DFT results

crystal, space group, theory, result
PrAu2Al2, P4/nmm, PBEsol, unit cell volume (10 atoms) 198.2 Å³
cubic TiC, -, r2SCAN, volume of the conventional unit cell 81.04 Å³; number of formula units Z 4; volume per atom 10.13 Å³